Simulation summary

[LAK] O6SnV2 (space group #162), spins alternating (0001) planes: net spin moment = 0.00 μ_B/atom
[r2SCAN+U] BaMoO6Sb (space group #149), at 300 K: phonon frequency below which 50% of the heat is carried for a grain size of 100 nm = 62 cm⁻¹, phonon frequency below which 90% of the heat is carried for a grain size of 100 nm = 264 cm⁻¹
[r2SCAN+rVV10] Cr0.125W0.875Te2 (space group #194), substitutionally disordered alloy: volume = 25.8 Å³/atom
[LDA] silver tungsten sulfide (space group #121) (remark: without LO-TO splitting): highest phonon wavenumber at q = 0 (without LO–TO splitting) = 450 cm⁻¹
[r²SCAN] HfLaO6Sb (space group #149): elastic stiffness coefficient c33 = 155.2 GPa, elastic stiffness coefficient c44 = 58.61 GPa, Poisson's ratio (Hill) = 0.319, v_L (polycrystal) = 5.639 km s⁻¹, polycrystalline shear wave velocity = 2.905 km s⁻¹, Debye temperature (elastic) = 398.6 K
[r2SCAN+rVV10] monolayer zirconium diselenide/gold (111): unrelaxed work of separation W_sep = 0.643 J/m^2, sheet-to-surface distance = 2.752 Å, work function Φ of the contact = 5.266 eV, vacuum level shift on adding the 2D layer = -0.177 eV
[r²SCAN] NdAuSn (space group P63mc): bulk resistivity times mean free path along the axis where the product is largest = 161 ×10⁻¹⁶ Ω m²
[HSE] ilmenite silver bismuthate: computed band gap E_g = 0.00 eV; vs experimental value: optical gap 0.8 eV (diffuse reflectance)
[HSE] ordered Zr0.5Ti0.5Si (space group #38): electronic density of states near the Fermi level (within about 0.2 eV) = 0.248 states/eV per atom, average electron speed at the Fermi level = 4.595 10⁵ m/s, shear modulus (VRH average) = 97.31 GPa, isotropic Young's modulus in the Voigt–Reuss–Hill (VRH) scheme = 241.5 GPa, Poisson's ratio (Hill) = 0.241, v_L (polycrystal) = 7.525 km s⁻¹
[r²SCAN] AsNbRu (space group #189): formation energy per atom = -0.49 eV per atom
[r²SCAN] ScVO4 (space group C2/m): formation energy per atom = -3.05 eV per atom
[GGA-PBEsol] Pd3Pt4 (space group #71), neutral platinum-site vacancy (next to 5 Pd and 7 Pt), 35-atom cell: electronic density of states near the Fermi level (within about 0.4 eV) = 1.555 states/eV per atom
[dielectric-dependent PBE0] a-Zr0.8Hf0.2O1.45N0.36 on a SiGe substrate (remark: a learned potential made the glass; this method failed its lab check): computed forbidden gap width of the dielectric = 4.455 eV
[r²SCAN] BaGa2GeIn (space group #44): bulk modulus B_0 = 50 GPa
[r²SCAN] Sr3In2Al2 (space group C2/m): shortest Al–Al bond length = 2.60 Å, minimum In–Al interatomic distance = 2.80 Å, minimum Sr–Al interatomic distance = 3.41 Å
[r2SCAN+rVV10] Ba3O2P2S6 (space group #164): m_h (∥ ab) = 0.54 mₑ, effective mass of holes in the c direction = 18 mₑ
[r²SCAN] B4Co11Y3 (space group #191): magnetic polarization J = 0.57 T; vs experimental value: saturation moment per atom 0.261 μB
[HSE] B1 scandium mononitride, +3% biaxial strain in the (110) plane, other dimensions held: lowest ω_opt(Γ) (< 0 if imaginary) = 221.5 cm⁻¹
[r²SCAN] RhSrZn4 (space group #51): principal EFG component V_zz at the Sr site = -1.65 ×10²¹ V/m², electric field gradient asymmetry η at the strontium nucleus = 0.82, size of the Sr NMR quadrupolar coupling C_Q = 12.2 MHz, highest NQR transition frequency for Sr = 1.91 MHz, principal EFG component V_zz at the Rh site = -6.11 ×10²¹ V/m², electric field gradient asymmetry η at the rhodium nucleus = 0.48
[r²SCAN] calcium amide (space group #14): elastic constant C46 = 14.4 GPa
[HSE] EuFe2O5Ra (space group #139): computed band gap E_g = 0.00 eV
[r²SCAN] NiSb3(PO4)6 (space group R3), 121Sb Mössbauer spectrum: average Mössbauer isomer shift (IS) referenced to InSb = 10.03 mm/s
[HSE] chlorine interstitial at the interface between In0.5Al0.5As and the In0.5Ga0.5As(001) substrate, 1.44×10¹⁴ per cm²: E_rel of an interstitial in the In0.5Ga0.5As interior vs. the main interface site = 0.20 eV, energy of an interstitial at the interface relative to the main interface site = 0.00 eV, E_rel of an interstitial in the In0.5Al0.5As interior vs. the main interface site = 0.05 eV
[r²SCAN] Ag6F12Pu (space group #148): volume = 15.8 Å³/atom